When Ni2Cu3 in #164 is calculated with RPA@r2SCAN, the energy of formation is 0.3 eV/atom.
We ran GGA-PBEsol on Fe2CoSi in Cmcm and found that its energy of formation is -0.3 eV/atom.
We ran r²SCAN on ScB in #47 and found that its energy of formation is -0.6 eV/atom.
We ran HSE06 on Ti3TaGe2 in P-3m1 and found that its energy of formation is -0.6 eV/atom.
When NbCo2As3 in #31 is calculated with r2SCAN+rVV10, the energy of formation is -0.4 eV/atom.
When TiZrWN3 in #174 is calculated with r2SCAN+SOC, the energy of formation is -1.2 eV/atom.
We ran rev-vdW-DF2 on Rb2ZrBr6 in Fm-3m and found that its energy of formation is -2.0 eV/atom.
We ran r²SCAN on AcPd2Si2 in C2/c and found that its energy of formation is -0.9 eV/atom.
When LiMnPaSe4 in #74 is calculated with r2SCAN+rVV10, the energy of formation is -1.3 eV/atom.
When MgZn3Se4 in #215 is calculated with r²SCAN, the energy of formation is -1.0 eV/atom.
When Cs2KHgCl5 in #36 is calculated with r2SCAN+rVV10, the energy of formation is -1.8 eV/atom.
We ran r2SCAN+rVV10 on Au3Ta6VO19 in P63/m and found that its energy of formation is -2.5 eV/atom.
When Cr3C2 in #63 is calculated with GGA-PBEsol, the energy of formation is -0.2 eV/atom. Experimentally, Cr3C2 (orthorhombic, Pnma) has a formation enthalpy of -87.8 kJ/mol (298 K).
We ran r²SCAN on NaTm(SO4)2 in #11 and found that its energy of formation is -2.3 eV/atom.
When LiSrSb in #62 is calculated with r2SCAN+rVV10, the energy of formation is -1.1 eV/atom.
When Hf4Ir2Co in R-3m is calculated with PET-OMat-S (machine-learned potential), the energy of formation is -0.7 eV/atom.